DFT results

Q: What does HSE06 give for RbPbInCl<sub>4</sub> (I4mm, #107)?
A: The theoretical band-gap energy is 3.4 eV.

Q: What does r2SCAN give for Ca<sub>2</sub>Pt<sub>4</sub>AgSi<sub>3</sub> (P-4m2, #115)?
A: The unscreened Drude ħω_p is 4.74 eV, the minimum unscreened plasma energy over polarizations is 3.95 eV, the ħω of the lowest plasmon is 14.32 eV, the plasmonic figure of merit −ε′/ε″ at 633 nm is 0.57, the solar absorptivity of the opaque material is 37 % and the luminous transmittance of a 10 nm thick film is 36 %.

Task: estimate the r2SCAN result for Mg<sub>3</sub>Ag<sub>3</sub>Au<sub>2</sub> (Pmmm, #47).
Answer: Fermi-level density of states 0.27 per eV per atom

Task: estimate the PBEsol result for Mn<sub>2</sub>STe (I-42d, #122) (remark: not the ground state).
Answer: elastic tensor component C<sub>13</sub> 27.25 GPa, elastic tensor component C<sub>33</sub> 43.47 GPa, elastic tensor component C<sub>44</sub> 17.34 GPa, maximum site-projected spin moment 4.155 μ_B, Hill-averaged Poisson ratio 0.329 and v<sub>L</sub> (polycrystal) 3.260 km/s

Q: What does LDA give for MgTiRuIr (F-43m, #216)?
A: The mean atomic volume is 14 Å³/atom.

Task: estimate the r2SCAN result for Y4MgRu2Cu (R-3m) (remark: metallic, and in good metals electrons carry most of the heat).
Answer: bulk modulus divided by modulus of rigidity 2.84, P-wave velocity V<sub>P</sub> 4.48 km/s, transverse sound velocity 2.19 km/s, average elastic wave velocity v<sub>m</sub> 2.46 km/s, Θ<sub>D</sub> 265 K and minimum lattice thermal conductivity κ<sub>min</sub> 0.64 W/m·K

Q: What does r²SCAN+rVV10 give for Ba<sub>3</sub>P<sub>2</sub>(110) surface (I-42d, #122) (half a plane of Ba termination above Ba<sub>2</sub>P<sub>2</sub>, P, Ba, 2 P, Ba, P, Ba<sub>2</sub>P<sub>2</sub>, 6 Ba and Ba<sub>2</sub>P<sub>2</sub>, from the bulk band edges)?
A: The conduction band minimum below the vacuum level is 2.2 eV.

Q: What does r2SCAN give for GaAmO<sub>3</sub> (P6<sub>3</sub>/mmc, #194)?
A: The energy above hull (E<sub>hull</sub>) is 91 meV/atom, the cohesive energy of the solid is 5.33 eV/atom, the ρ is 9.00 g/cm3 and the DFT+SOC formation energy is -2.632 eV/atom.

Q: What does HSE06 give for Ge incorporated on the P sublattice (GeP) (3-fold site) in Ca<sub>3</sub>Cu<sub>2</sub>Zn<sub>2</sub>P<sub>4</sub> (P-3m1, #164) (substitution level 1/12) (remark: doubtful: it includes the strain energy of another functional's geometry)?
A: The ΔE<sub>sub</sub> is 1.7 eV.

Task: estimate the r²SCAN+rVV10 with HSE06 band edges result for a Se-on-Cd antisite (SeCd) in CdZnSe<sub>2</sub> (Pmn2<sub>1</sub>, #31) (at the allowed chemical potentials that minimize its formation energy) (remark: further charges may be stable).
Answer: formation energy with the Fermi level at midgap 1.33 eV

Q: What does r²SCAN with HSE06 band edges give for ZrPt<sub>3</sub>/Ge (111) (remark: this method failed its lab check)?
A: The electron injection barrier is 0.72 eV and the hole injection barrier is -0.06 eV.

Task: estimate the r2SCAN result for MnAl<sub>5</sub> (P6<sub>3</sub>22, #182).
Answer: largest sphere-integrated spin magnetisation 2.98 μ_B and energy difference E<sub>non</sub>-AM − E<sub>AM</sub> between the most stable non-altermagnetic and altermagnetic orders -54 meV per magnetic atom

Q: What does HSE06 give for F incorporated on the Se sublattice (FSe) in Mg<sub>3</sub>Te<sub>2</sub>Se (Cc, #9)?
A: The (+/0) defect level above the top of the valence band is 2.48 eV, the (+/0) defect level below the bottom of the conduction band is 0.73 eV, the (0/-) defect level above the top of the valence band is 2.49 eV and the (0/-) defect level below the bottom of the conduction band is 0.72 eV.

Task: estimate the r²SCAN+rVV10 result for Pnma CuSbS<sub>2</sub> (100)/I4/mmm Na<sub>2</sub>HgO<sub>2</sub> (001).
Answer: work of separation 0.39 J/m², shortest nearest-neighbor distance across the interface 2.00 Å and interface dipole 1.73 eV

Q: What does HSE06 give for a neutral Ag-on-Cu antisite (AgCu) (site 1 of 2) in AgCu<sub>2</sub>I<sub>4</sub> (I-4, #82) (pure-element reservoirs, 35-atom supercell) (remark: doubtful: it includes the strain energy of another functional's geometry)?
A: The formation enthalpy is 0.2 eV.

Q: What does HSE06 give for SrCoO6Br (P312)?
A: The wavenumber of the lowest-lying optical phonon at the Brillouin zone centre (negative if imaginary) is 125.6 cm-1.

Task: estimate the r²SCAN+rVV10 result for Sr<sub>2</sub>GaBi<sub>4</sub> (I4/mmm, #139).
Answer: size of the Ga NMR quadrupolar coupling C<sub>Q</sub> 14.7 MHz, highest Ga NQR frequency 7.35 MHz, zz component of the Bi electric-field-gradient tensor in its principal axis system -73.2 ×10²¹ V/m², η<sub>Q</sub>(Bi) 0.59, size of the Bi NMR quadrupolar coupling C<sub>Q</sub> 747 MHz and highest Bi NQR frequency 121 MHz

Task: estimate the HSE06 result for Ca<sub>2</sub>Hf<sub>7</sub>O<sub>16</sub>(01-12) surface (R-3, #148) (O termination above O and Hf, from the bulk band edges).
Answer: conduction band minimum below the vacuum level 1.1 eV

Task: estimate the r2SCAN result for Tl<sub>2</sub>AgAl<sub>3</sub>F<sub>12</sub> (R-3m, #166).
Answer: average Bader charge of Tl 0.91 e, average Bader charge of Ag 0.81 e, average Bader charge of Al 2.64 e and average Bader charge of F -0.88 e

Q: What does r²SCAN with HSE06 band edges give for the Zr self-interstitial (Zr<sub>i</sub>) in Ca<sub>2</sub>ZrO<sub>4</sub> (Pbam, #55) (remark: further charges may be stable)?
A: The (2+/+) defect level above the top of the valence band is 4.28 eV and the (2+/+) defect level below the bottom of the conduction band is 1.19 eV.

Task: estimate the HSE06 with spin–orbit coupling result for holes in Li3N (P6/mmm).
Answer: 900 K Seebeck coefficient when doped to 1e+18 carriers per cubic centimeter 776 uV/K, 900 K Seebeck coefficient when doped to 1e+19 carriers per cubic centimeter 578 uV/K, 900 K Seebeck coefficient when doped to 1e+20 carriers per cubic centimeter 381 uV/K and 900 K Seebeck coefficient when doped to 1e+21 carriers per cubic centimeter 196 uV/K

Task: estimate the r²SCAN+rVV10 result for BaEuMgAs<sub>2</sub> (Cmc2<sub>1</sub>, #36).
Answer: theoretical band-gap energy 0.0 eV

Task: estimate the r2SCAN result for Fe<sub>2</sub>Ni<sub>9</sub>Ag (P4/mmm, #123).
Answer: mean atomic volume 11 Å³/atom

Q: What does PBEsol give for the neutral Rh self-interstitial (Rh<sub>i</sub>) in Ba<sub>4</sub>RhO (P2/m, #10) (calculated in a cell of 24 atoms)?
A: The near-Fermi-level density of states (DOS, window half-width ≈ 0.4 eV) is 0.623 states/eV per atom.

Task: estimate the r2SCAN result for Mg<sub>3</sub>CrN<sub>3</sub> (Cmcm, #63).
Answer: electron effective mass m<sub>e</sub>* along the a direction 0.68 mₑ, electron effective mass m<sub>e</sub>* along the c direction 2.3 mₑ and electron effective mass along b 9.6 mₑ

Q: What does r2SCAN give for Zn<sub>3</sub>Fe<sub>2</sub>O<sub>7</sub> (Cmc2<sub>1</sub>, #36)?
A: The mean Fe spin magnetic moment including the spin polarization it induces is 3.83 μ_B.

Task: estimate the HSE06 result for Mg<sub>3</sub>Ni<sub>5</sub>O<sub>8</sub> (R-3m, #166).
Answer: maximum absolute local magnetic moment on Ni (atomic-sphere integration) 1.71 μ_B and maximum absolute local magnetic moment on O (atomic-sphere integration) 0.13 μ_B

Q: What does HSE06 give for Ca<sub>2</sub>IrRhN<sub>2</sub> (Pmmm, #47) (at the lattice parameters of Sr<sub>2</sub>IrRhN<sub>2</sub>)?
A: The theoretical band-gap energy is 0.0 eV.

Q: What does r²SCAN, against HSE06's band edges give for interstitial H in Sr2PtTiO6 (I4/m)?
A: The E<sub>C</sub> − E<sub>D</sub> is 0.31 eV, the distance of the deepest charge transition level from the closer band edge is 0.31 eV, the acceptor charge transition level referenced to the VBM is 2.27 eV and the H⁺ interstitial formation energy at the valence band edge is -0.66 eV.

Task: estimate the r2SCAN result for AuGeP(100) surface (C2, #5) (P termination above Ge).
Answer: perpendicular relaxation of the outermost phosphorus atoms away from the slab's central plane 0.06 Å

Q: What does rev-vdW-DF2 give for Ta<sub>2</sub>PdS<sub>6</sub> (C2/m, #12)?
A: The interlayer sliding barrier is 5.08 meV/Å^2 and the sliding barrier ΔE<sub>slide</sub> (larger value if there are two inequivalent gaps) is 5.08 meV/Å^2.

Task: estimate the r2SCAN result for Mn<sub>3</sub>O<sub>2</sub>Se (C2/c, #15).
Answer: formation energy -1.5 eV/atom